With r2SCAN+rVV10, we obtain for triclinic GeBPO5 (P1, #1) a unit cell volume (80 atoms) of 904.0 Å³.
Calculations on tetragonal VPt2 (I4/mmm, #139) with HISS+SOC yield a unit cell volume of 86.27 Å³ and a number of formula units Z of 2.
With HSE06 hybrid DFT, we obtain for hexagonal Ta2RhAl3 (P63/mmc, #194) a unit cell volume of 182.0 Å³, a number of atoms in the cell of 12 and a volume per atom of 15.16 Å³.
Calculations on rhombohedral SbRhF6 (R-3, #148) with r2SCAN0+SOC yield a unit cell volume (hexagonal axes, 24 atoms) of 357.9 Å³.
With optB86b-vdW, we obtain for trigonal Cd2AsCl (P3m1, #156) a unit cell volume (Z = 1) of 117.9 Å³.
With r2SCAN meta-GGA, we obtain for monoclinic CaSF (C2/m, #12) a unit cell volume of 224.5 Å³ and a number of formula units Z of 4.
Calculations on YGaAlN3 (Cm) with GGA-PBEsol yield a unit cell volume (Z = 8) of 610.5 Å³.
Calculations on Ac4N3 (R-3m) with r2SCAN+D4 yield a unit cell volume (hexagonal axes, 21 atoms) of 510.5 Å³ and a volume per atom of 24.31 Å³.
Calculations on rhombohedral In2PSb (R3m, #160) with r2SCAN+SOC yield a unit cell volume (hexagonal axes) of 363.5 Å³ and a number of formula units Z of 3.
Calculations on tetragonal TaV4 (I4/m, #87) with r2SCAN+SOC yield a unit cell volume (Z = 2) of 142.7 Å³ and a volume per atom of 14.27 Å³.
With r2SCAN meta-GGA, we obtain for orthorhombic ZrTiN (Pmmn, #59) a unit cell volume of 86.73 Å³ and a number of formula units Z of 2.
Calculations on tetragonal MgZn2SSe2 (I-4m2, #119) with PET-OMat-S (machine-learned potential) yield a unit cell volume of 281.6 Å³ and a number of formula units Z of 2.
Calculations on hexagonal magnesia (MgO) (P63mc, #186) with TPSS yield a unit cell volume (Z = 6) of 145.0 Å³ and a volume per atom of 12.08 Å³.
With r2SCAN+rVV10, we obtain for α-ThSi2-type lanthanum digermanide a unit cell volume (Z = 4) of 285.4 Å³.
Calculations on orthorhombic FeCoB2 (Pmn21, #31) with GGA-PBE yield a unit cell volume (Z = 2) of 62.95 Å³.
Calculations on orthorhombic La2Cu4AsP2 (C2221, #20) with r2SCAN meta-GGA yield a unit cell volume of 661.2 Å³ and a number of atoms in the cell of 36.